Simulation summary

Q: What does r2SCAN give for tetragonal Ca2PdZn4Ga3 (P-4m2) (remark: metallic, and in good metals electrons carry most of the heat)?
A: The longitudinal wave speed c_L is 4.16 km s⁻¹, the shear-wave speed c_s is 1.97 km s⁻¹, the average sound velocity is 2.21 km s⁻¹, the T_Debye is 248 K and the κ_min is 0.64 W m⁻¹ K⁻¹.

Task: estimate the r2SCAN result for Ca8Zn2Al (Immm) (remark: metallic, and in good metals electrons carry most of the heat).
Answer: longitudinal wave speed c_L 4.20 km s⁻¹, shear-wave speed c_s 2.27 km s⁻¹, average sound velocity 2.54 km s⁻¹, T_Debye 239 K and κ_min 0.49 W m⁻¹ K⁻¹